crystal & space group & case & functional & remark & result \\
\hline
Sc2FeAlC & P4/mmm & at 12 GPa & LDA & - & DOS near E$_{F}$ (about ±0.2 eV) 0.506 states/eV per atom \\
NiPtGeSi & Pmn2$_{1}$ & - & vdW-DF-C09 & - & DOS near E$_{F}$ (about ±0.2 eV) 0.298 states/eV per atom \\
Mo4GaGeC2 & P-6m2 & - & vdW-DF3-opt1 & - & DOS near E$_{F}$ (about ±0.2 eV) 0.542 states/eV per atom \\
Co$_{7}$Fe & Fm-3m & - & LAK & - & DOS near E$_{F}$ (about ±0.2 eV) 0.647 states/eV per atom; electron spin polarization in an energy window around E$_{F}$ -55.92 %; maximum local spin moment 3.047 Bohr magnetons \\
Ge$_{3}$Te$_{4}$ & R-3m & keeping the Sn$_{3}$Te$_{4}$ lattice & r²SCAN+rVV10 & - & DOS near E$_{F}$ (about ±0.2 eV) 0.603 states/eV per atom \\
AuPt$_{2}$Mg$_{3}$ & P4/mmm & - & revTPSS & - & DOS near E$_{F}$ (about ±0.2 eV) 0.253 states/eV per atom \\
Al$_{3}$ZnNi$_{4}$(110) surface & P4/mmm & t$_{film}$ = 6.1 Å & PBEsol & - & DOS near E$_{F}$ (about ±0.2 eV) 0.463 states/eV per atom \\
Si$_{4}$C$_{3}$Ge & Pmm2 & pressurized to 3 GPa & HSE06 & - & DOS near E$_{F}$ (about ±0.2 eV) 0.078 states/eV per atom \\
Be2Zr & P6/mmm & - & r2SCAN & - & DOS near E$_{F}$ (about ±0.2 eV) 0.570 states/eV per atom; Fermi-surface average of v$_{F}$ 4.636 10⁵ m/s; ħω_p (directional average) 4.953 eV; basal-plane Drude plasma energy ħω_p 4.392 eV; Drude plasma frequency for light polarized along c 5.918 eV; orientationally averaged ρλ figure of merit 9.717 10⁻¹⁶ Ω m² \\
Hf4In2BN & P-3m1 & - & optB88-vdW & - & DOS near E$_{F}$ (about ±0.2 eV) 0.367 states/eV per atom \\
GaAlTe$_{2}$ & P4/nmm & under biaxial strain of -1.5% in the (001) plane, other dimensions fixed & v2-sregTM & doubtful: the k-mesh, or the interpolation on it, may be too coarse & DOS near E$_{F}$ (about ±0.2 eV) 0.438 states/eV per atom \\
MgPt5Al4 & P4/mmm & - & LDA & - & DOS near E$_{F}$ (about ±0.2 eV) 0.373 states/eV per atom \\
chromium monoboride (CrB) & Cmcm & - & PBEsol & - & DOS near E$_{F}$ (about ±0.2 eV) 0.665 states/eV per atom; Fermi-surface average of v$_{F}$ 3.416 10⁵ m/s \\
CuPt$_{5}$Zn$_{2}$ & I4/mmm & - & PBEsol & doubtful & DOS near E$_{F}$ (about ±0.2 eV) 0.574 states/eV per atom \\
Re$_{2}$TaAl$_{5}$Ti & Cm & - & AM05 & - & DOS near E$_{F}$ (about ±0.2 eV) 0.522 states/eV per atom \\
CaSc$_{2}$CSn & P4/mmm & - & HSE06 & - & DOS near E$_{F}$ (about ±0.2 eV) 0.070 states/eV per atom \\
Ga$_{2}$Cu$_{2}$Ba & P4/nmm & - & LDA & - & DOS near E$_{F}$ (about ±0.2 eV) 0.634 states/eV per atom \\
CdPd$_{3}$ & Pm-3m & - & HSE06 & - & DOS near E$_{F}$ (about ±0.2 eV) 0.694 states/eV per atom \\
trimanganese silicide (Mn$_{3}$Si) & Fm-3m & - & r2SCAN & - & DOS near E$_{F}$ (about ±0.2 eV) 0.438 states/eV per atom; Fermi-surface average of v$_{F}$ 2.921 10⁵ m/s; electron spin polarization in an energy window around E$_{F}$ -90.60 % \\
RhRu$_{2}$ & P-3m1 & - & HSE06 & - & DOS near E$_{F}$ (about ±0.2 eV) 0.771 states/eV per atom \\
Pt$_{4}$GeTe$_{5}$ & R-3m & biaxial ε$_{∥}$ = +2.4%, (11-20) plane & HSE06 & - & DOS near E$_{F}$ (about ±0.2 eV) 0.406 states/eV per atom \\
IrBa$_{2}$O$_{6}$(110) surface & Fm-3m & t$_{film}$ = 5.7 Å & r2SCAN & - & DOS near E$_{F}$ (about ±0.2 eV) 0.762 states/eV per atom \\
scandium monoselenide (ScSe) & P-6m2 & - & LDA & - & DOS near E$_{F}$ (about ±0.2 eV) 1.362 states/eV per atom; Fermi-surface average of v$_{F}$ 2.285 10⁵ m/s \\
CoFeTaTi & F-43m & - & PBEsol & - & DOS near E$_{F}$ (about ±0.2 eV) 0.873 states/eV per atom; Fermi-surface average of v$_{F}$ 3.123 10⁵ m/s; electron spin polarization in an energy window around E$_{F}$ 37.81 %; Voigt–Reuss–Hill shear modulus 70.20 GPa; E$_{Hill}$ 189.8 GPa; second-order elastic constant C$_{11}$ 311.9 GPa \\